DFT results

* ScAu$_2$Sn [Fm$\bar{3}$m, no. 225]: r2SCAN unit cell volume (Z = 4) 313.8 Å³
* CuMnWO6 [P21]: r2SCAN cell volume V (Z = 2) 185.4 Å³, volume per atom 10.30 Å³
* Ti$_4$TaCo$_3$ [P4/mmm, no. 123]: rMS-RPBEl unit cell volume (Z = 1) 112.7 Å³, volume per atom 14.09 Å³
* Ca$_2$CdSeO$_6$ [Fm$\bar{3}$m, no. 225]: SevenNet-0 (machine-learned potential) unit cell volume 504.6 Å³, number of atoms in the cell 40, volume per atom 12.62 Å³
* RbNb3S6 [P-3m1]: r2SCAN cell volume V 1011 Å³, number of formula units Z 4
* Hg$_2$Cd$_3$S$_5$ [R3m, no. 160]: PET-MAD-S 1.6 (machine-learned potential) conventional cell volume (hexagonal axes) 770.4 Å³, number of formula units Z 3
* W$_4$AlC$_3$ [P6$_3$/mmc, no. 194]: PBE conventional cell volume 193.0 Å³, number of formula units Z 2, volume per atom 12.07 Å³
* ErGa [Cmcm, no. 63]: r2SCAN conventional cell volume 183.3 Å³, number of atoms in the cell 8
* BaMgSe$_2$ [P6$_3$/mmc, no. 194]: MACE-MPA-0 (machine-learned potential) unit cell volume 225.7 Å³, number of formula units Z 2
* Mg$_3$Si(BO$_3$)$_2$(CO$_3$)$_2$ [R$\bar{3}$, no. 148]: r2SCAN unit cell volume (hexagonal axes, Z = 3) 522.6 Å³
* LuCuP2Se6 [P-31c]: r2SCAN+rVV10 volume of the conventional unit cell 478.8 Å³, number of formula units Z 2
* post-perovskite NaIrO$_3$: r2SCAN+rVV10 unit cell volume 219.4 Å³, number of formula units Z 4